Simulation summary

| Crystal | Space group | System | Method | Result |
|---|---|---|---|---|
| Ga₀.₉₃₃Mo₀.₀₆₇As | F-43m | disordered solid solution | DFT-r2SCAN | mixing energy 27.1 meV/atom; interaction parameter 0.873 eV per shared site; net spin moment 0.07 μB/atom; density 5.32 g/cm³; volume above Vegard's law 0.3 % |
| Cr0.75Ta2.25B4 | Immm | random alloy | DFT-r2SCAN | mixing energy 36.0 meV/atom; interaction parameter 0.448 eV per shared site; density 11.72 g/cm³; volume above Vegard's law 1.7 % |
| Co2Fe0.75V0.25Al | Fm-3m | random alloy | DFT-r2SCAN | mixing energy 6.4 meV/atom; interaction parameter 0.137 eV per shared site; net spin moment 1.06 μB/atom; density 7.24 g/cm³; volume above Vegard's law 0.2 % |
| CuAl₀.₃₅₇B₀.₆₄₃Se₂ | I-42d | disordered solid solution | DFT-r2SCAN | mixing energy 26.7 meV/atom; interaction parameter 0.465 eV per shared site; density 5.34 g/cm³; volume above Vegard's law 0.1 % |
| Zr₅Si₂.₂₅Ir₀.₇₅ | P6₃/mcm | disordered solid solution | DFT-r2SCAN | mixing energy 53.2 meV/atom; interaction parameter 0.756 eV per shared site; density 7.08 g/cm³; volume above Vegard's law 0.7 % |
| HgMgTe (74.3% Hg) | F-43m | disordered solid solution | r²SCAN+rVV10 | mixing energy 9.5 meV/atom; interaction parameter 0.099 eV per shared site; density 6.83 g/cm³; volume above Vegard's law 0.0 % |
| Sc1.5Lu0.5O3 | Ia-3 | random alloy | DFT-r2SCAN | mixing energy 11.7 meV/atom; interaction parameter 0.156 eV per shared site; density 5.44 g/cm³; volume above Vegard's law 0.1 % |
| Sn₀.₇₆₂W₀.₂₃₈S₂ | P-3m1 | disordered solid solution | r²SCAN+rVV10 | mixing energy 27.1 meV/atom; interaction parameter 0.448 eV per shared site; net spin moment 0.01 μB/atom; density 4.91 g/cm³; volume above Vegard's law 2.4 % |
| BaMo₀.₇₅Zr₀.₂₅O₃ | P4/mmm | disordered solid solution | r²SCAN+U | mixing energy -13.0 meV/atom; interaction parameter -0.347 eV per shared site; net spin moment 0.00 μB/atom; density 6.68 g/cm³; volume above Vegard's law 0.3 % |
| Y0.75Bi0.25VO4 | I41/amd | random alloy | DFT-r2SCAN | mixing energy 2.2 meV/atom; interaction parameter 0.069 eV per shared site; density 4.77 g/cm³; volume above Vegard's law 0.0 % |
| Hf0.857Cr0.143Se2 | P-3m1 | random alloy | r²SCAN+rVV10 | mixing energy 13.3 meV/atom; interaction parameter 0.326 eV per shared site; net spin moment 0.13 μB/atom; density 7.21 g/cm³; volume above Vegard's law -0.1 % |
| RuAlSc (76.7% Sc) | Pm-3m | disordered solid solution | DFT-r2SCAN | mixing energy 14.4 meV/atom; interaction parameter 0.161 eV per shared site; density 7.56 g/cm³; volume above Vegard's law 0.2 % |
| Hf0.5Np0.5N | Fm-3m | random alloy | DFT-r2SCAN | mixing energy -4.2 meV/atom; interaction parameter -0.034 eV per shared site; net spin moment 0.85 μB/atom; density 13.92 g/cm³; volume above Vegard's law -1.0 % |
| W(S₀.₁₁₁Se₀.₈₈₉)₂ | P6₃/mmc | disordered solid solution | r²SCAN+rVV10 | mixing energy 1.0 meV/atom; interaction parameter 0.015 eV per shared site; density 8.99 g/cm³; volume above Vegard's law 0.2 % |
| Ni₃Ge₀.₇₅Ga₀.₂₅ | Pm-3m | disordered solid solution | DFT-r2SCAN | mixing energy -1.3 meV/atom; interaction parameter -0.028 eV per shared site; net spin moment 0.10 μB/atom; density 9.33 g/cm³; volume above Vegard's law 0.0 % |
| GaInSb (11.1% Ga) | F-43m | disordered solid solution | r²SCAN+rVV10 | mixing energy 4.7 meV/atom; interaction parameter 0.095 eV per shared site; density 5.67 g/cm³; volume above Vegard's law 0.0 % |